According to r2SCAN+rVV10 with HSE06 band edges, aluminum(110) [Fm-3m] on an yttrium scandate (001) [Pnma] substrate (remark: this method failed a lab check: a barrier's change between two metals on one substrate) has an electron barrier of 3.01 eV and a hole barrier of 3.30 eV.

At the r2SCAN with HSE06 band edges level, Ga2AsSb(110) covered by tantalum diboride (remark: this method failed a lab check: a barrier's change between two contacts on one III–V crystal; this method failed a lab check: a barrier's change between two nitrides or other such compounds on Si or Ge) shows an electron barrier of 0.03 eV and a hole barrier of 0.38 eV.